DFT results

Compound, Space group, Method, Electron effective mass [m_e]
SrSeO3, "P21/c, no. 14", r2SCAN+rVV10, 2.80
K3Dy2BiTe6, "C2/m, no. 12", r2SCAN+rVV10, 0.98
HoSbBr6, "C2, no. 5", r2SCAN+rVV10, 1.60
LuNbO4, P2/c, DFT-r2SCAN, 3.00
C9H13CuN4S4, P-1, r2SCAN+rVV10, 15.00
Li3TbDy2Se6, "C2/m, no. 12", DFT-r2SCAN, 0.44
RhClIBr, "C2, no. 5", SCAN+rVV10, 1.15
LaLuGa2O6, "R32, no. 155", r2SCAN+D3(BJ)-ATM, 0.44